Computed values

Formula  Space group  Case  Functional  Cell volume per atom [A^3/atom]
CsRbH<sub>2</sub>Cl<sub>4</sub>  I422  at 0.5 GPa  hybrid DFT (HSE06)  28.2